We ran r2SCAN+rVV10 on C12H16FNO5 in P21 and found that its V_zz at the N nucleus is -9.73 ×10²¹ V/m², its quadrupole asymmetry parameter for nitrogen is 0.32, its N quadrupolar coupling constant C_Q (absolute value) is 4.81 MHz, its position of the highest-frequency peak in the nitrogen NQR spectrum is 3.99 MHz, its V_zz at the F nucleus is 27.2 ×10²¹ V/m² and its quadrupole asymmetry parameter for fluorine is 0.17.
We ran DFT-r2SCAN on MgRu4Sn6 in I-42m and found that its V_zz at the Mg nucleus is 1.42 ×10²¹ V/m², its quadrupole asymmetry parameter for magnesium is 0.00, its Mg quadrupolar coupling constant C_Q (absolute value) is 6.84 MHz, its position of the highest-frequency peak in the magnesium NQR spectrum is 2.05 MHz, its V_zz at the Ru nucleus is 8.04 ×10²¹ V/m² and its quadrupole asymmetry parameter for ruthenium is 0.64.
When Zn2InF8 in P-1 is calculated with r2SCAN+rVV10, the V_zz at the Zn nucleus is 2.81 ×10²¹ V/m², the quadrupole asymmetry parameter for zinc is 0.97, the Zn quadrupolar coupling constant C_Q (absolute value) is 8.28 MHz, the position of the highest-frequency peak in the zinc NQR spectrum is 2.20 MHz, the V_zz at the In nucleus is -5.97 ×10²¹ V/m² and the quadrupole asymmetry parameter for indium is 0.96.
When ordered Hf0.5Ti0.5Rh2Zn in P4/mmm is calculated with DFT-r2SCAN, the V_zz at the Hf nucleus is 0.50 ×10²¹ V/m², the quadrupole asymmetry parameter for hafnium is 0.00, the Hf quadrupolar coupling constant C_Q (absolute value) is 40.7 MHz, the position of the highest-frequency peak in the hafnium NQR spectrum is 8.73 MHz, the V_zz at the Ti nucleus is -0.10 ×10²¹ V/m² and the quadrupole asymmetry parameter for titanium is 0.00.
We ran r2SCAN+rVV10 on Rb2MnP2S6 in P21/c and found that its V_zz at the Rb nucleus is 2.48 ×10²¹ V/m², its quadrupole asymmetry parameter for rubidium is 0.90, its Rb quadrupolar coupling constant C_Q (absolute value) is 8.01 MHz, its position of the highest-frequency peak in the rubidium NQR spectrum is 4.52 MHz, its V_zz at the Mn nucleus is -1.06 ×10²¹ V/m² and its quadrupole asymmetry parameter for manganese is 0.74.
When CaMg2Au2Zn2 in R-3m is calculated with DFT-r2SCAN, the V_zz at the Ca nucleus is -0.71 ×10²¹ V/m², the quadrupole asymmetry parameter for calcium is 0.00, the Ca quadrupolar coupling constant C_Q (absolute value) is 0.704 MHz, the position of the highest-frequency peak in the calcium NQR spectrum is 0.151 MHz, the V_zz at the Mg nucleus is 0.07 ×10²¹ V/m² and the quadrupole asymmetry parameter for magnesium is 0.00.
We ran DFT-r2SCAN on Cu2Nb8O21 in C2/m and found that its V_zz at the Cu nucleus is 4.59 ×10²¹ V/m², its quadrupole asymmetry parameter for copper is 0.71, its Cu quadrupolar coupling constant C_Q (absolute value) is 24.4 MHz and its position of the highest-frequency peak in the copper NQR spectrum is 13.2 MHz.
When Ag5Au6In in Immm is calculated with DFT-r2SCAN, the V_zz at the In nucleus is 2.20 ×10²¹ V/m², the quadrupole asymmetry parameter for indium is 0.89, the In quadrupolar coupling constant C_Q (absolute value) is 41.0 MHz and the position of the highest-frequency peak in the indium NQR spectrum is 6.37 MHz.